DFT results

crystal & space group & case & expt. & theory & result \\
\hline
Li2PdH4 & I4/mmm & - & - & r2SCAN meta-GGA & mass per unit volume 3.13 g/cm3; energy relative to the most stable decomposition products 16 meV/atom \\
Mn2Si2Th & I4/mmm, tetragonal & - & - & r2SCAN meta-GGA & mass per unit volume 7.49 g/cm3; energy relative to the most stable decomposition products -104 meV/atom; cohesion energy 4.98 eV atom⁻¹; DOS at the Fermi level 0.36 per eV per atom \\
Cl4CsHgK & Ama2, orthorhombic & - & - & r2SCAN+rVV10 & mass per unit volume 3.56 g/cm3; energy relative to the most stable decomposition products 46 meV/atom; cohesion energy 2.78 eV atom⁻¹ \\
AuBa2Bi2 & Imm2, orthorhombic & - & - & DFT (PBE) & mass per unit volume 7.67 g/cm3; energy relative to the most stable decomposition products 72 meV/atom; cohesion energy 3.15 eV atom⁻¹; DOS at the Fermi level 0.42 per eV per atom \\
Cl6MnRb2 & Fm-3m, cubic & - & - & r2SCAN+rVV10 & mass per unit volume 3.15 g/cm3; energy relative to the most stable decomposition products -85 meV/atom; cohesion energy 3.27 eV atom⁻¹ \\
ScRh6P4 & P-6 & - & - & r2SCAN meta-GGA & mass per unit volume 8.48 g/cm3; energy relative to the most stable decomposition products 46 meV/atom; cohesion energy 5.52 eV atom⁻¹; DOS at the Fermi level 0.39 per eV per atom \\
KSn2As2 & C2/m & - & - & r2SCAN meta-GGA & mass per unit volume 4.95 g/cm3; cohesion energy 2.98 eV atom⁻¹; DOS at the Fermi level 0.325 per eV per atom \\
Aurivillius-phase Bi2O9SrTa2 & Cmc2_1, orthorhombic & - & density = 8.801 g/cm³ (from XRD lattice parameters) & r2SCAN meta-GGA & mass per unit volume 8.66 g/cm3; energy relative to the most stable decomposition products -19 meV/atom; cohesion energy 5.99 eV atom⁻¹ \\
CaCuIn2 & Cmcm, orthorhombic & - & - & r2SCAN meta-GGA & mass per unit volume 6.26 g/cm3; energy relative to the most stable decomposition products 39 meV/atom; cohesion energy 3.10 eV atom⁻¹; DOS at the Fermi level 0.28 per eV per atom \\
Ni2CuAuSn4 & P-3m1 & - & - & DFT (PBEsol) & mass per unit volume 9.67 g/cm3; DOS at the Fermi level 0.42 per eV per atom \\
Sb2Se2Te & R3m, rhombohedral & - & - & optB86b-vdW & mass per unit volume 6.11 g/cm3; energy relative to the most stable decomposition products -4 meV/atom \\
Se3SnTl4 & I4/mcm, tetragonal & - & Se3SnTl4 (tetragonal, P4/ncc): density = 8.43 g/cm³ (calculated from lattice parameters, X-ray) & r2SCAN+rVV10 & mass per unit volume 8.77 g/cm3; energy relative to the most stable decomposition products 34 meV/atom; cohesion energy 3.03 eV atom⁻¹; DOS at the Fermi level 0.00 per eV per atom \\
CdI4Mn & Cm, monoclinic & - & - & r2SCAN+rVV10 & mass per unit volume 4.45 g/cm3; energy relative to the most stable decomposition products 51 meV/atom; cohesion energy 2.48 eV atom⁻¹ \\
Sc2Ni3Si & P63/mmc & - & - & DFT (PBE) & mass per unit volume 5.83 g/cm3; energy relative to the most stable decomposition products -29 meV/atom; cohesion energy 5.25 eV atom⁻¹; DOS at the Fermi level 0.52 per eV per atom \\
LiLuPtSn & F-43m, cubic & - & - & DFT (PBE) & mass per unit volume 11.16 g/cm3; energy relative to the most stable decomposition products -30 meV/atom; cohesion energy 4.51 eV atom⁻¹ \\
MgO8Ta2Zr & C2/c, monoclinic & - & - & DFT (PBEsol) & mass per unit volume 7.34 g/cm3 \\
LuBi(PO4)2 & I-4m2 & - & - & r2SCAN meta-GGA & mass per unit volume 6.47 g/cm3; energy relative to the most stable decomposition products 32 meV/atom; cohesion energy 5.65 eV atom⁻¹ \\
Ca3Ir & P42/mnm & - & - & r2SCAN meta-GGA & mass per unit volume 4.38 g/cm3; cohesion energy 3.57 eV atom⁻¹; DOS at the Fermi level 0.51 per eV per atom \\
BaBe2Si2O7 & Pmn21 & - & BaBe2Si2O7 (barylite): density = 4.027 g/cm³ & r2SCAN meta-GGA & mass per unit volume 4.01 g/cm3; energy relative to the most stable decomposition products -39 meV/atom; cohesion energy 6.40 eV atom⁻¹ \\
BNaO4Si & Pc, monoclinic & no spin & - & r2SCAN meta-GGA & mass per unit volume 2.78 g/cm3; cohesion energy 6.04 eV atom⁻¹ \\
La3Sb & Pm-3m & - & - & r2SCAN meta-GGA & mass per unit volume 7.13 g/cm3; energy relative to the most stable decomposition products 87 meV/atom; cohesion energy 4.31 eV atom⁻¹; DOS at the Fermi level 1.14 per eV per atom \\
Ca2Lu2S5 & Cm, monoclinic & - & - & r2SCAN+rVV10 & mass per unit volume 4.80 g/cm3; cohesion energy 5.61 eV atom⁻¹ \\
Cs5I3Se & P6_3cm, hexagonal & - & - & r2SCAN+rVV10 & mass per unit volume 4.01 g/cm3; cohesion energy 2.77 eV atom⁻¹ \\
HfMnN2 & I4_1/amd, tetragonal & - & - & r2SCAN meta-GGA & mass per unit volume 9.64 g/cm3; energy relative to the most stable decomposition products 7 meV/atom; cohesion energy 6.12 eV atom⁻¹; DOS at the Fermi level 0.17 per eV per atom \\
KNbO5Ti & Pnma, orthorhombic & - & - & r2SCAN meta-GGA & mass per unit volume 3.84 g/cm3; energy relative to the most stable decomposition products 3 meV/atom; cohesion energy 6.25 eV atom⁻¹ \\
C2IrLa & Amm2, orthorhombic & - & - & r2SCAN meta-GGA & mass per unit volume 9.70 g/cm3; cohesion energy 6.96 eV atom⁻¹; DOS at the Fermi level 0.17 per eV per atom \\
AsTeU & I4/mmm, tetragonal & - & density = 9.836 g/cm³ (UGeTe type, X-ray diffraction) & DFT (PBE) & mass per unit volume 9.70 g/cm3; energy relative to the most stable decomposition products -23 meV/atom; cohesion energy 4.58 eV atom⁻¹; DOS at the Fermi level 1.39 per eV per atom \\
Cd2Fe2Mn3S8 & Cm, monoclinic & - & - & r2SCAN+rVV10 & mass per unit volume 3.83 g/cm3; energy relative to the most stable decomposition products 65 meV/atom; cohesion energy 3.94 eV atom⁻¹ \\
BBe2F2KO3 & R32, rhombohedral & - & density = 2.4 g/cm³ (single crystal) & r2SCAN+rVV10 & mass per unit volume 2.54 g/cm3; energy relative to the most stable decomposition products -22 meV/atom; cohesion energy 5.89 eV atom⁻¹ \\
CoDyGe3 & I4mm, tetragonal & - & - & r2SCAN meta-GGA & mass per unit volume 8.40 g/cm3; energy relative to the most stable decomposition products 32 meV/atom; DOS at the Fermi level 0.29 per eV per atom \\
Bi2IO4Sm & P4/mmm, tetragonal & - & - & DFT (PBE) & mass per unit volume 8.11 g/cm3 \\
GdMg8Rh & P4/m & - & - & r2SCAN meta-GGA & mass per unit volume 3.44 g/cm3; cohesion energy 2.42 eV atom⁻¹; DOS at the Fermi level 0.48 per eV per atom \\